{"compound": "Mg3WN4", "space_group": "Pmn21, No. 31", "system": "Mg-on-W antisite (Mg_W)", "method": "r2SCAN with HSE06 band edges", "emission linewidth at room temperature for hole capture by the -2 charge state [eV]": 0.44}
{"compound": "orthorhombic barium orthosilicate", "space_group": "Pnma, No. 62", "system": "O-site N (N_O), 4c position, (x, y, z) = (0.49, 0.25, 0.58)", "method": "HSE06 hybrid DFT", "full width at half maximum of the emission band at room temperature for electron capture at charge 0 [eV]": 0.70}